DFT results

With r2SCAN+rVV10, we obtain for Li2P2S6 in C2/m a cell volume of 408.4 Å³ and a number of formula units Z of 2.

With r2SCAN, we obtain for Ba2C2Cl in C2/c a cell volume of 529.5 Å³, a number of atoms in the cell of 20 and a volume per atom of 26.48 Å³.

Calculations on VCu3 in Pmmn with HSE06 yield a cell volume of 96.71 Å³, a number of atoms in the cell of 8 and a volume per atom of 12.09 Å³.

With r2SCAN, we obtain for MgNb4O8 in F-43m a cell volume of 627.1 Å³ and a number of atoms in the cell of 52.

Calculations on V2WFe in Fm-3m with PBEsol yield a cell volume (Z = 4) of 204.4 Å³ and a volume per atom of 12.77 Å³.

With HSE06, we obtain for PbTh3O8 in P4/nbm a cell volume of 343.9 Å³ and a number of atoms in the cell of 24.

Calculations on Y6InGa2P3 in C2/m with r2SCAN yield a cell volume (24 atoms) of 600.6 Å³.

With r2SCAN+U, we obtain for CoWO3(BO3) in P-3 a cell volume (Z = 4) of 366.8 Å³.

With WC, we obtain for GaSn in C2/m a cell volume (Z = 2) of 92.79 Å³.

With LDA, we obtain for Sn2CSe6 in C222 (remark: doubtful: it relaxed to a cell whose proportions differ from the given one's by over 8%) a cell volume of 578.4 Å³ and a number of atoms in the cell of 18.

Calculations on Hf2InGa2 in P4/mbm with r2SCAN yield a cell volume of 188.0 Å³ and a number of formula units Z of 2.

With MACE-MPA-0 (machine-learned potential), we obtain for URhIn in P-62m a cell volume (9 atoms) of 188.8 Å³ and a volume per atom of 20.97 Å³.

Calculations on NiAs-type chromium arsenide with PET-OMat-S (machine-learned potential) yield a cell volume (4 atoms) of 65.90 Å³ and a volume per atom of 16.47 Å³.

Calculations on K2Cu2US4 in C2/m with r2SCAN yield a cell volume of 402.7 Å³, a number of formula units Z of 2 and a volume per atom of 22.37 Å³.

Calculations on La2MgPd4P3 in P-4m2 with r2SCAN yield a cell volume of 184.8 Å³ and a number of atoms in the cell of 10.

Calculations on Na10Ni7Al12O36 in C2 with r2SCAN yield a cell volume of 1336 Å³, a number of formula units Z of 2 and a volume per atom of 10.28 Å³.

With LDA, we obtain for ZrCo2 in Fd-3m a cell volume of 306.3 Å³ and a number of formula units Z of 8.

With PBEsol, we obtain for Ni3Bi4 in C2/m a cell volume of 285.7 Å³ and a number of formula units Z of 2.

Calculations on Sr3Au4Cu2 in C2/m with PET-OMat-S (machine-learned potential) yield a cell volume (18 atoms) of 449.3 Å³.

With HSE06, we obtain for Be3AlPSe3 in Pmc21 a cell volume (Z = 2) of 287.2 Å³.

With r2SCAN, we obtain for La8Co2Ir in C2/m a cell volume (22 atoms) of 693.4 Å³ and a volume per atom of 31.52 Å³.

With r2SCAN, we obtain for GeSiS4 in I-4 a cell volume of 279.0 Å³ and a number of atoms in the cell of 12.

Calculations on BaCdMnO4 in Fmm2 with r2SCAN yield a cell volume (28 atoms) of 363.2 Å³.

With PBEsol, we obtain for Mn2CoPtNi12 in I4/mmm a cell volume of 351.0 Å³ and a number of atoms in the cell of 32.

With PET-OMat-S (machine-learned potential), we obtain for Au3In2Sb in Cmcm a cell volume of 566.8 Å³ and a number of atoms in the cell of 24.

Calculations on Zr2TiSnN4Cl4 in Fmm2 with PET-MAD-S 1.6+D3(BJ) (machine-learned potential) yield a cell volume of 923.4 Å³ and a number of formula units Z of 4.

Calculations on RaB2S4 in I422 with r2SCAN yield a cell volume (Z = 2) of 318.4 Å³.

With r2SCAN+U, we obtain for Pu7GeCl12 in R-3 a cell volume (hexagonal axes, 60 atoms) of 1991 Å³ and a volume per atom of 33.18 Å³.

With r2SCAN, we obtain for VRuAgZn in F-43m a cell volume of 231.0 Å³ and a number of formula units Z of 4.

With LDA, we obtain for zirconium monotelluride in I4_1md a cell volume (8 atoms) of 185.9 Å³.

Calculations on Cs2KRbAu4Se4 in Imm2 with PBEsol yield a cell volume of 797.1 Å³ and a number of formula units Z of 2.

With LDA, we obtain for Mg2Ni3Ga in R-3m a cell volume (hexagonal axes, Z = 3) of 234.7 Å³.